DFT results

rhombohedral CdGa4As4Se (space group R3m), Ga-site Mg (Mg_{Ga}), Wyck. 3a, frac. coords. 0 0 0.2, most defect-favoring growth limit by r²SCAN with HSE06 band edges => charge-state 0 formation energy (E_F at the VB maximum) 1.33 eV, charge-state -1 formation energy (E_F at the VB maximum) 1.37 eV
trigonal Pb5Bi2Se8 (space group P-3m1) by r²SCAN+rVV10 => volume per atom 28.9 Å3/atom
CdxZn1−xO (x = 0.125)/Mg0.125Cd0.1875Zn0.6875O heterojunction grown on ZnO(10−10) by HSE06 + SOC => conduction band discontinuity ΔE_c (positive if higher in Mg0.125Cd0.1875Zn0.6875O) 0.046 eV, computed band gap of Cd0.125Zn0.875O 2.148 eV, computed band gap of Mg0.125Cd0.1875Zn0.6875O 2.285 eV
double perovskite Sr2DyNbO6, O-site N (N_{O}), site 4e, (x, y, z) = (0.35, 0.23, 0.05), μ limit with the lowest defect E_form by r²SCAN with HSE06 band edges => charge-state +3 formation energy (E_F at the VB maximum) -2.94 eV, charge-state +2 formation energy (E_F at the VB maximum) -1.67 eV, charge-state 0 formation energy (E_F at the VB maximum) 2.25 eV, charge-state -1 formation energy (E_F at the VB maximum) 4.24 eV
tetragonal CsKSe (space group P42/mmc), in the CsRbSe lattice by HSE => computed lowest direct band-gap energy E_dir 2.520 eV
BaWO4(001) covered by monoclinic Al2O3(100) by r²SCAN+rVV10 => work of separation 0.839 J m-2, shortest distance across the interface 2.01 angstrom, interface dipole 0.746 eV
NiCr2S4 (space group Fd-3m) by r²SCAN => computed bandgap energy 0.00 eV
rhombohedral ordered Sn3.5Si2.5C (space group R3m) by GGA-PBEsol => ΔE_f 0.48 eV per atom
tetragonal HfTaSi2As2 (space group P4mm) by r²SCAN => ΔE_f -0.65 eV per atom
triclinic C13H20BrNO2 (space group P-1) by r²SCAN+rVV10 shifted to the HSE06 gap => long-wavelength index of refraction 1.69, electronic contribution to the dielectric constant 2.86, index of refraction at 589 nm 1.72, birefringence in the long-wavelength limit 0.201, birefringence at a wavelength of 589 nm 0.234, Abbe number 27
tetragonal SnSi5 (space group I-4m2), [001] axis strained uniaxially by -1.5% by GGA-PBEsol => volume per atom 22.0 Å3/atom
orthorhombic LaGaOS2 (space group Pca21) by r²SCAN => average Bader volume per La atom 19.8 Å³, average Bader volume per Ga atom 12.2 Å³, average Bader volume per O atom 13.2 Å³, average Bader volume per S atom 27.9 Å³
monoclinic C6H12N2O5 (space group C2/c) by r²SCAN+rVV10 shifted to the HSE06 gap => direct absorption onset at α = 1 μm⁻¹ 7.34 eV, computed absorption onset relative to the band gap 0.14 eV, direct absorption onset at α = 10 μm⁻¹ 7.80 eV, direct optical absorption coefficient α at λ = 589 nm 0.00 per μm, ideal solar cell efficiency η (thickness L = 0.5 μm, direct absorption) 0.0 %
hexagonal ThAl3 (space group P63/mmc) by r²SCAN => C11 128 GPa, C12 74.2 GPa, C13 59.3 GPa, C33 164 GPa, C44 77.2 GPa
orthorhombic SrGa4O7 (space group Pmn21), holes by r²SCAN + SOC (remark: The holes are so heavy that they may hop rather than move in bands, which the calculation assumes) => highest power factor normalised by the relaxation time at 300 K 12 ×10¹⁰ W/(m K² s), highest power factor normalised by the relaxation time at 600 K 13 ×10¹⁰ W/(m K² s), highest power factor normalised by the relaxation time at 900 K 14 ×10¹⁰ W/(m K² s)
MgZnSe2 (space group P-4m2) by r²SCAN+rVV10 => m* of holes parallel to the (001) plane 0.90 m_0, hole mass parallel to the c-axis 1.0 m_0
Sc2O2S (space group P63/mmc) by r²SCAN => square root of the per-axis mean-square displacement (MSD) of Sc at 0 K 0.041 angstrom, square root of the per-axis mean-square displacement (MSD) of O at 0 K 0.053 angstrom, square root of the per-axis mean-square displacement (MSD) of S at 0 K 0.046 angstrom
Y2AlSn (space group P21/m) by r²SCAN => ratio of absorption cross-section to particle volume for a small sphere suspended in water at wavelengths of 400 to 700 nm 15 μm²/μm³, ratio of absorption cross-section to particle volume for a small sphere suspended in water at wavelengths of 700 to 1350 nm 7.9 μm²/μm³
monoclinic Ba6TeSe2S3 (space group C2/m) by r²SCAN+rVV10 => energy separation between the two highest valence bands 0.11 eV
rhombohedral SrYMg2Ni8 (space group R3m) by r²SCAN => shear modulus 51.8 GPa, tensile modulus 135 GPa, Poisson's ratio (μ) 0.31, calculated density 6.68 g cm⁻³, K 117 GPa, universal anisotropy index (5G_V/G_R + K_V/K_R − 6) 0.11
ZrSeHI, two-dimensional structure by LDA => ΔE_f -1.19 eV per atom
cubic NbFe4Sn (space group F-43m) by r²SCAN => bulk modulus B 161 GPa
SbTe5 (space group P2/m) by r²SCAN+rVV10 => C46 2.2 GPa
tetragonal MnNi14Sb (space group P4/mmm) by r²SCAN + SOC => spin-only saturation magnetization μ₀M_s 0.79 T
SrCaAgBi (space group F-43m) by r²SCAN+rVV10 => shear modulus 23.7 GPa, tensile modulus 59.0 GPa, Poisson's ratio (μ) 0.25, calculated density 6.25 g cm⁻³, K 38.8 GPa, universal anisotropy index (5G_V/G_R + K_V/K_R − 6) 0.18
TiV2Ni (space group P4mm) by r²SCAN => unscreened intraband plasma energy 3.32 eV, minimum unscreened plasma energy over polarizations 3.17 eV, energy of the lowest plasmon mode 15.32 eV, quasi-static Q_LSPR (−ε_1/ε_2) at 633 nm 0.19, opaque-surface solar absorptance α_sol 37 %, daylight transmittance of a 10 nm film 20 %
monoclinic C13H17BrO3 (space group P21) by HSE => computed E_g (direct) 4.08 eV, computed E_g (with SOC) 4.02 eV
tetragonal Ca2PdCu4Ge3 (space group P-4m2) by r²SCAN => interband ε_2 at 3 eV 7.9, interband ε_2 at 5 eV 6.2
tetragonal Ta5WCo4 (space group P4/mmm) by PET-OMat-S (machine-learned potential) => bulk modulus B 203 GPa
defect chalcopyrite manganese selenogallate by r²SCAN => square root of the c-axis mean-square displacement (MSD) of Mn at 298 K 0.127 angstrom, rms displacement of Mn perpendicular to c at 298 K 0.113 angstrom, square root of the c-axis mean-square displacement (MSD) of Ga at 298 K 0.102 angstrom, rms displacement of Ga perpendicular to c at 298 K 0.108 angstrom, square root of the c-axis mean-square displacement (MSD) of Se at 298 K 0.107 angstrom, rms displacement of Se perpendicular to c at 298 K 0.107 angstrom
Cu2CdSiTeSe3 (space group Cm), N on Te's site, in the growth that favours it most by r²SCAN with HSE06 band edges => ΔH_f (E_F = E_VBM + E_g/2) 2.86 eV
orthorhombic CuCoSnSe4 (space group Imma) by HSE => computed bandgap energy 0.60 eV